DFT results

## HgTaNi₂ [P4/mmm, no. 123]
SevenNet-l3i5 (machine-learned potential) results
formation energy: -0.07 eV per atom

## TlHgAsS₃ [Cmce, no. 64]
r²SCAN+SOC results
undoped Seebeck coefficient (900 K): -507 μV/K

## Tl₂Mn₂InS₆ [C2/m, no. 12]
r²SCAN results
formation energy: -0.71 eV per atom

## VW₃ [Immm, no. 71]
AM05 results
density of states within about 0.4 eV of the Fermi level: 0.463 states/eV per atom

## CrTcOF₅ [P2/c, no. 13]
r²SCAN+U results
formation energy: -2.56 eV per atom

## Ir₅PdAl₆ [Cmmm, no. 65]
r²SCAN results
field gradient Vzz (Pd): 1.50 ×10²¹ V/m²
field gradient's asymmetry (Pd): 0.16
quadrupole coupling size (Pd): 24.0 MHz
highest NQR line (Pd): 7.16 MHz

## KPO₂NH [R3̄, no. 148]
r²SCAN results
electron density of states mass: 0.51 m_e
effective density of conduction states at 300 K: 9.3e+18 per cm³
distance to the next conduction band: 1.23 eV
hole mass: 29 m_e
hole density of states mass: 24 m_e
effective density of valence states at 300 K: 3e+21 per cm³

## NaLiBe2P2 [P-3m1]
r²SCAN results
calculated smallest direct gap: 2.436 eV